Computed values

* Nb2Co2Pt (P4/mbm): DFT-r2SCAN (remark: metallic, and in good metals electrons carry most of the heat) Pugh's ratio B/G 2.08, longitudinal sound velocity v_L 5.61 km/s, shear-wave speed c_s 3.04 km/s, Debye sound velocity v_D 3.39 km/s, Debye temperature (Θ_D) 417 K, glass limit of κ_lat 1.1 W m⁻¹ K⁻¹
* rhombohedral Mg4PdAg2Au (R-3m, No. 166): DFT-r2SCAN (remark: metallic, and in good metals electrons carry most of the heat) Pugh's ratio B/G 2.38, longitudinal sound velocity v_L 4.20 km/s, shear-wave speed c_s 2.18 km/s, Debye sound velocity v_D 2.44 km/s, Debye temperature (Θ_D) 281 K, glass limit of κ_lat 0.71 W m⁻¹ K⁻¹